[a learned potential, at 300 K with vibrations, on a structure that the potential relaxed and DFT didn't] osmium disilicide (OsSi2) (Cmce, No. 64): volume at 300 K with vibrations by a learned potential = 14.10 Å³ per atom
[a learned potential, at 300 K with vibrations, on a structure that the potential relaxed and DFT didn't] Cs2CaHgF6 (Fm-3m, No. 225): volume at 300 K with vibrations by a learned potential = 18.66 Å³ per atom